Computed values

vdW-DF3-opt2 predicts that ZrTiSi4 (P-1) (shear strain of +4.5% between the [100] and [010] directions) has an electronic DOS in a window of about ±0.4 eV centered on the Fermi energy of 0.333 states/eV per atom.